Simulation summary

formula; symmetry; case; method; remark; result
CaZn3O4; No. 166; -; DFT-PBEsol; -; electron band mass 0.25 m_0
WCo; P63/mmc; -; r2SCAN+SOC; -; "orbital magnetic moment of cobalt with spins along c 0.040 μB; orbital moment per Co atom (M ∥ a) 0.055 μB"
Y3ZnC3; No. 51; -; r2SCAN+rVV10; -; formation enthalpy -0.5 eV per atom
Ti10Ga6N; No. 162; -; DFT (r2SCAN); -; "elastic stiffness constant C11 271 GPa; elastic stiffness constant C12 91.3 GPa; elastic stiffness constant C13 66.4 GPa; elastic stiffness constant C33 228 GPa; elastic stiffness constant C44 91.5 GPa; elastic stiffness constant C15 13.1 GPa"
Mg2MoIr5B2; P4/mbm; -; DFT (r2SCAN); -; ρλ along the worst axis 39.6 ×10⁻¹⁶ Ω m²
Fm-3m Co(100) on Fm-3m HgF2(100); -; -; r2SCAN+rVV10; -; "shortest interatomic distance across the interface 1.97 Å; dipole potential step across the interface -3.01 eV"
W2ReS5Te; No. 8; -; r2SCAN+D3(BJ); -; average distance between W and its 6 nearest neighbours 2.439 Å
Cs3SrMg2Cl9; No. 164; -; r2SCAN+rVV10; -; "E_hull 13 meV per atom; atomisation energy per atom 3.77 eV per atom; calculated density 3.33 g/cc"
CdZnTeSe; No. 24; hole carriers; r2SCAN+SOC; The undoped crystal's own electrons and holes change the coefficient by 10 μV/K or more up to 10¹⁸ per cm³ at 900 K, and the second set's often at heavier doping and lower temperature too. Those values hang on the gap, and on giving electrons and holes the same relaxation time. r2SCAN usually makes a gap too narrow. HSE06 gives these bands a gap of 1.41 eV; "highest power factor normalised by the relaxation time at 300 K 5.7 ×10¹⁰ W/(m K² s); highest power factor normalised by the relaxation time at 600 K 19 ×10¹⁰ W/(m K² s); highest power factor normalised by the relaxation time at 900 K 38 ×10¹⁰ W/(m K² s)"
CrB-type ThPt; -; -; DFT (r2SCAN); -; density of states at the Fermi energy 0.61 per eV per atom
SrBi6O4(PO4)4; No. 2; N(O) center, site 2i at 0.32 0.91 0.9; r2SCAN with HSE06 band edges; further charges may be stable; "zero-phonon line for electron capture in charge state 0 3.48 eV; relaxation energy for electron capture in charge state 0 1.15 eV; mean phonon energy of the q → q − 1 electron-capture transition with q = 0 44 meV; HR factor S, lower limit (e⁻ capture, charge state 0) 26.3; classical barrier for nonradiative electron capture in the 0 charge state 1.19 eV; PL band maximum ħω_max for radiative capture of a CBM electron in charge state 0 2.34 eV"
Ba7Ca3; No. 38; -; DFT (r2SCAN); -; calculated density 3.05 g/cc
MnSe2O5; No. 15; -; r2SCAN+U; -; "electron effective mass along b 5.1 m_0; electron mass 25° off the c-axis 5.7 m_0; CB effective mass me* at 25° from the a* direction 11 m_0"
RbIn2CrF6; Pnnm; -; r2SCAN+U; -; "closest Cr–F contact distance 1.92 Å; closest In–F contact distance 2.34 Å; closest Rb–F contact distance 2.81 Å"
Rb2KIrF6; No. 225; -; DFT (r2SCAN); -; energy offset between the first and second valence bands 0.00 eV
TiV3; No. 63; -; DFT (r2SCAN); -; Curie–Weiss θ -655 K